DFT results

When ZrCs2As2 (space group Ibam) is calculated with r²SCAN+rVV10 (remark: elastically unstable), the elastic modulus c11 is 28.3 GPa, the elastic modulus c12 is 17.5 GPa, the elastic modulus c13 is 12.0 GPa, the elastic modulus c22 is 35.2 GPa, the elastic modulus c23 is 8.3 GPa and the elastic modulus c33 is 61.8 GPa.
We ran r2SCAN on Zn3Cu2Ba2 (space group C2/m) and found that its elastic modulus c46 is 7.5 GPa.
When NiTb6Br10 (space group P-1) is calculated with r²SCAN+rVV10, the elastic modulus c24 is 0.3 GPa, the elastic modulus c25 is -1.1 GPa, the elastic modulus c26 is -9.4 GPa, the elastic modulus c34 is -10.4 GPa, the elastic modulus c35 is -6.0 GPa and the elastic modulus c36 is 1.7 GPa.
We ran r2SCAN on Ba3In2 (space group C2/c) and found that its elastic modulus c46 is 0.4 GPa.
We ran r²SCAN+rVV10 on AgGe3Te4 (space group Pm) and found that its elastic modulus c55 is 23.9 GPa, its elastic modulus c66 is 24.0 GPa, its elastic modulus c25 is 11.6 GPa and its elastic modulus c35 is 6.0 GPa.
We ran r2SCAN on AlIrZr (space group Pnma) and found that its elastic modulus c44 is 79.5 GPa, its elastic modulus c55 is 9.7 GPa and its elastic modulus c66 is 56.4 GPa.
We ran r²SCAN+rVV10 on Al2ZnTeSe3 (space group P1) and found that its elastic modulus c24 is -5.3 GPa, its elastic modulus c25 is -0.2 GPa, its elastic modulus c26 is 2.5 GPa, its elastic modulus c34 is -4.7 GPa, its elastic modulus c35 is -3.9 GPa and its elastic modulus c36 is 0.1 GPa.
We ran r2SCAN on RhZnSr2O6 (space group P21/c) and found that its elastic modulus c46 is -2.6 GPa.
We ran r2SCAN on Ba4Au3Sn (space group Pmm2) and found that its elastic modulus c44 is 14.5 GPa, its elastic modulus c55 is 12.2 GPa and its elastic modulus c66 is 16.4 GPa.
When CeSi5 (space group Immm) is calculated with r2SCAN, the elastic modulus c11 is 170 GPa, the elastic modulus c12 is 68.2 GPa, the elastic modulus c13 is 41.7 GPa, the elastic modulus c22 is 213 GPa, the elastic modulus c23 is 44.9 GPa and the elastic modulus c33 is 127 GPa.
When kingite (Al3(PO4)2F3·7H2O) is calculated with r²SCAN+rVV10, the elastic modulus c24 is -3.0 GPa, the elastic modulus c25 is -4.0 GPa, the elastic modulus c26 is 3.7 GPa, the elastic modulus c34 is -6.2 GPa, the elastic modulus c35 is -15.8 GPa and the elastic modulus c36 is 1.6 GPa.
When AgPt2Pd8 (space group C2/m) is calculated with r2SCAN, the elastic modulus c44 is 78.6 GPa, the elastic modulus c55 is 38.1 GPa, the elastic modulus c66 is 78.0 GPa, the elastic modulus c15 is -17.2 GPa, the elastic modulus c25 is 0.7 GPa and the elastic modulus c35 is 18.2 GPa.
When Ag12Zn3In (space group P4/mmm) is calculated with r2SCAN, the elastic modulus c11 is 120 GPa, the elastic modulus c12 is 90.3 GPa, the elastic modulus c13 is 92.9 GPa, the elastic modulus c33 is 119 GPa, the elastic modulus c44 is 46.8 GPa and the elastic modulus c66 is 42.9 GPa.
When MnCa5O6 (space group C2/m) is calculated with r²SCAN+U, the elastic modulus c44 is 79.1 GPa, the elastic modulus c55 is 78.4 GPa, the elastic modulus c66 is 71.3 GPa, the elastic modulus c15 is 0.0 GPa, the elastic modulus c25 is 2.1 GPa and the elastic modulus c35 is -2.2 GPa.
We ran r2SCAN on InCoY (space group C2/m) and found that its elastic modulus c11 is 112 GPa, its elastic modulus c12 is 76.4 GPa, its elastic modulus c13 is 42.4 GPa, its elastic modulus c22 is 101 GPa, its elastic modulus c23 is 65.6 GPa and its elastic modulus c33 is 124 GPa.
We ran r²SCAN+rVV10 on YSc2Sb (space group Cmcm) and found that its elastic modulus c44 is 38.4 GPa, its elastic modulus c55 is 50.7 GPa and its elastic modulus c66 is 49.4 GPa.
When PuRbP2S7 (space group P21/c) is calculated with r2SCAN, the elastic modulus c44 is 13.3 GPa, the elastic modulus c55 is 11.9 GPa, the elastic modulus c66 is 7.3 GPa, the elastic modulus c15 is -0.8 GPa, the elastic modulus c25 is 1.4 GPa and the elastic modulus c35 is -2.4 GPa.
When C6H5FN2O4 (space group Pc) is calculated with r²SCAN+rVV10 (remark: elastically unstable), the elastic modulus c11 is 15.5 GPa, the elastic modulus c12 is 8.6 GPa, the elastic modulus c13 is 11.7 GPa, the elastic modulus c22 is 13.5 GPa, the elastic modulus c23 is 8.1 GPa and the elastic modulus c33 is 25.6 GPa.
When MnPO3F·2H2O (space group P-1) is calculated with r²SCAN+U+rVV10, the elastic modulus c11 is 74.8 GPa, the elastic modulus c12 is 42.1 GPa, the elastic modulus c13 is 26.5 GPa, the elastic modulus c22 is 119 GPa, the elastic modulus c23 is 36.4 GPa and the elastic modulus c33 is 53.6 GPa.
We ran r2SCAN on Zn3Mg7 (space group C2/m) and found that its elastic modulus c46 is 0.5 GPa.
When Zn4CoSc5 (space group P4/mmm) is calculated with r2SCAN, the elastic modulus c11 is 135 GPa, the elastic modulus c12 is 55.6 GPa, the elastic modulus c13 is 64.7 GPa, the elastic modulus c33 is 123 GPa, the elastic modulus c44 is 72.7 GPa and the elastic modulus c66 is 70.1 GPa.
We ran r²SCAN+rVV10 on LaBiIn2Se4 (space group P2/m) and found that its elastic modulus c44 is 26.3 GPa, its elastic modulus c55 is 26.2 GPa, its elastic modulus c66 is 23.0 GPa, its elastic modulus c15 is -13.2 GPa, its elastic modulus c25 is 13.4 GPa and its elastic modulus c35 is 0.5 GPa.
We ran r2SCAN on Au3PtSc4 (space group Pmm2) and found that its elastic modulus c44 is 34.5 GPa, its elastic modulus c55 is 1.5 GPa and its elastic modulus c66 is 58.9 GPa.
We ran r²SCAN+rVV10 on Ga2(SO4)(TeO3)(OH)2 (space group P21/m) and found that its elastic modulus c46 is 1.5 GPa.
When Ta2BaS6 (space group C2/m) is calculated with r²SCAN+rVV10, the elastic modulus c11 is 61.9 GPa, the elastic modulus c12 is 34.8 GPa, the elastic modulus c13 is 28.1 GPa, the elastic modulus c22 is 104 GPa, the elastic modulus c23 is 25.1 GPa and the elastic modulus c33 is 72.3 GPa.
We ran r2SCAN on RuMnTiSb (space group F-43m) and found that its elastic modulus c11 is 382 GPa, its elastic modulus c12 is 137 GPa and its elastic modulus c44 is 116 GPa.
When strontium hexaaluminate (SrAl12O19) (space group P63mc) is calculated with r2SCAN, the elastic modulus c11 is 438 GPa, the elastic modulus c12 is 164 GPa, the elastic modulus c13 is 97.9 GPa, the elastic modulus c33 is 307 GPa and the elastic modulus c44 is 112 GPa.
We ran r2SCAN on SrCa2MgAg4 (space group R-3m) and found that its elastic modulus c11 is 58.1 GPa, its elastic modulus c12 is 38.8 GPa, its elastic modulus c13 is 23.8 GPa, its elastic modulus c33 is 27.6 GPa, its elastic modulus c44 is 9.0 GPa and its elastic modulus c14 is 1.5 GPa.
We ran r2SCAN on Ru2Sr2O7 (space group Fd-3m) and found that its elastic modulus c11 is 254 GPa, its elastic modulus c12 is 117 GPa and its elastic modulus c44 is 102 GPa.
We ran r²SCAN+U+rVV10 on C14H28CoN2O12 (space group P-1) and found that its elastic modulus c11 is 27.8 GPa, its elastic modulus c12 is 8.6 GPa, its elastic modulus c13 is 12.5 GPa, its elastic modulus c22 is 35.7 GPa, its elastic modulus c23 is 30.7 GPa and its elastic modulus c33 is 68.2 GPa.
We ran r2SCAN on Mn6GeSi (space group P4/mmm) and found that its elastic modulus c11 is 233 GPa, its elastic modulus c12 is 115 GPa, its elastic modulus c13 is 89.8 GPa, its elastic modulus c33 is 205 GPa, its elastic modulus c44 is 108 GPa and its elastic modulus c66 is 150 GPa.
When Sc3IrGa5 (space group P-62m) is calculated with r2SCAN, the elastic modulus c11 is 187 GPa, the elastic modulus c12 is 57.7 GPa, the elastic modulus c13 is 76.7 GPa, the elastic modulus c33 is 199 GPa and the elastic modulus c44 is 86.5 GPa.